Q: What does r2SCAN give for Mn5Rh3 (No. 65)?
A: The ⟨q_Bader⟩(Mn) is 0.58 e and the ⟨q_Bader⟩(Rh) is -0.96 e.

Task: estimate the r2SCAN result for Mn8Ru3Ta (No. 156).
Answer: ⟨q_Bader⟩(Ta) 1.02 e, ⟨q_Bader⟩(Mn) 0.11 e and ⟨q_Bader⟩(Ru) -0.63 e

Q: What does r2SCAN give for AgRhSr5 (No. 11)?
A: The ⟨q_Bader⟩(Sr) is 0.92 e, the ⟨q_Bader⟩(Rh) is -2.51 e and the ⟨q_Bader⟩(Ag) is -2.10 e.

Task: estimate the r2SCAN result for CaMgZn (P4/nmm).
Answer: ⟨q_Bader⟩(Ca) 1.31 e, ⟨q_Bader⟩(Mg) 1.18 e and ⟨q_Bader⟩(Zn) -2.49 e

Task: estimate the r2SCAN result for Ge13Rh4Tb3 (No. 223).
Answer: ⟨q_Bader⟩(Tb) 1.61 e, ⟨q_Bader⟩(Rh) -0.84 e and ⟨q_Bader⟩(Ge) -0.11 e

Q: What does r²SCAN+U give for Li4MnO6Zn (No. 5)?
A: The ⟨q_Bader⟩(Li) is 0.90 e, the ⟨q_Bader⟩(Zn) is 1.50 e, the ⟨q_Bader⟩(Mn) is 1.99 e and the ⟨q_Bader⟩(O) is -1.18 e.

Q: What does r2SCAN give for Ga3PtZr2 (No. 69)?
A: The ⟨q_Bader⟩(Zr) is 1.49 e, the ⟨q_Bader⟩(Pt) is -1.71 e and the ⟨q_Bader⟩(Ga) is -0.42 e.

Q: What does r2SCAN give for Co5MoZr6 (No. 65)?
A: The ⟨q_Bader⟩(Zr) is 1.30 e, the ⟨q_Bader⟩(Mo) is -1.37 e and the ⟨q_Bader⟩(Co) is -1.29 e.

Task: estimate the r2SCAN result for Ca2Si5N8 (Cc).
Answer: ⟨q_Bader⟩(Ca) 1.55 e, ⟨q_Bader⟩(Si) 3.19 e and ⟨q_Bader⟩(N) -2.38 e

Q: What does r2SCAN give for IrMgSn (No. 216)?
A: The ⟨q_Bader⟩(Mg) is 1.58 e, the ⟨q_Bader⟩(Ir) is -2.02 e and the ⟨q_Bader⟩(Sn) is 0.44 e.

Q: What does r2SCAN give for Ti5RhGa2 (I4/mmm)?
A: The ⟨q_Bader⟩(Ti) is 0.92 e, the ⟨q_Bader⟩(Rh) is -2.27 e and the ⟨q_Bader⟩(Ga) is -1.15 e.

Task: estimate the r²SCAN+U+rVV10 result for NaSrFe2Cl8 (C2/m).
Answer: ⟨q_Bader⟩(Na) 0.89 e, ⟨q_Bader⟩(Sr) 1.65 e, ⟨q_Bader⟩(Fe) 1.51 e and ⟨q_Bader⟩(Cl) -0.69 e

Task: estimate the r2SCAN result for Ag3CaSn3 (No. 148).
Answer: ⟨q_Bader⟩(Ca) 1.39 e, ⟨q_Bader⟩(Ag) -0.30 e and ⟨q_Bader⟩(Sn) -0.16 e

Q: What does r²SCAN+rVV10 give for Rb2VSe3 (C2/m)?
A: The ⟨q_Bader⟩(Rb) is 0.82 e, the ⟨q_Bader⟩(V) is 1.37 e and the ⟨q_Bader⟩(Se) is -1.00 e.

Task: estimate the r2SCAN result for LaSc3Al8 (R3m).
Answer: ⟨q_Bader⟩(La) 0.99 e, ⟨q_Bader⟩(Sc) 1.37 e and ⟨q_Bader⟩(Al) -0.64 e

Task: estimate the r2SCAN result for AlPt2Sr2 (No. 71).
Answer: ⟨q_Bader⟩(Sr) 1.33 e, ⟨q_Bader⟩(Pt) -1.98 e and ⟨q_Bader⟩(Al) 1.30 e

Task: estimate the r2SCAN result for AuCLa3 (No. 12).
Answer: ⟨q_Bader⟩(La) 1.15 e, ⟨q_Bader⟩(Au) -1.47 e and ⟨q_Bader⟩(C) -1.98 e

Task: estimate the r2SCAN result for AgCsF6K (No. 5).
Answer: ⟨q_Bader⟩(Cs) 0.96 e, ⟨q_Bader⟩(K) 0.91 e, ⟨q_Bader⟩(Ag) 1.79 e and ⟨q_Bader⟩(F) -0.61 e

Task: estimate the r2SCAN result for HfInIr2 (No. 139).
Answer: ⟨q_Bader⟩(Ir) -1.26 e, ⟨q_Bader⟩(Hf) 1.83 e and ⟨q_Bader⟩(In) 0.68 e

Q: What does r²SCAN+rVV10 give for C16H16ClNO3 (No. 4)?
A: The ⟨q_Bader⟩(C) is 0.25 e, the ⟨q_Bader⟩(H) is 0.06 e, the ⟨q_Bader⟩(O) is -1.16 e, the ⟨q_Bader⟩(N) is -1.30 e and the ⟨q_Bader⟩(Cl) is -0.27 e.

Task: estimate the r2SCAN result for Ce5N4O (No. 71).
Answer: ⟨q_Bader⟩(Ce) 1.71 e, ⟨q_Bader⟩(O) -1.43 e and ⟨q_Bader⟩(N) -1.78 e

Q: What does r²SCAN+rVV10 give for Rb2U2TiSe6 (C2/m)?
A: The ⟨q_Bader⟩(Rb) is 0.81 e, the ⟨q_Bader⟩(U) is 1.91 e, the ⟨q_Bader⟩(Ti) is 1.58 e and the ⟨q_Bader⟩(Se) is -1.17 e.

Task: estimate the r²SCAN+rVV10 result for CdMgSe2 (No. 31).
Answer: ⟨q_Bader⟩(Mg) 1.67 e, ⟨q_Bader⟩(Cd) 0.79 e and ⟨q_Bader⟩(Se) -1.23 e

Q: What does r2SCAN give for FeMnNbTi (No. 216)?
A: The ⟨q_Bader⟩(Ti) is 1.31 e, the ⟨q_Bader⟩(Nb) is 0.72 e, the ⟨q_Bader⟩(Mn) is -0.85 e and the ⟨q_Bader⟩(Fe) is -1.18 e.